DFT results

O4 Ru1 (space group #15) was studied in r²SCAN, where its density equals 3.50 g/cm³, its energy above competing phases equals 55 meV/atom and its cohesive energy equals 4.21 eV/atom. Experiment gives O4 Ru1 (C2/c) a density of 3.29 g/cm³ (monoclinic, relative density). Os1 Pb15 Te24 (space group #1) was studied in r²SCAN+rVV10, where its density equals 7.86 g/cm³ and its cohesive energy equals 3.13 eV/atom.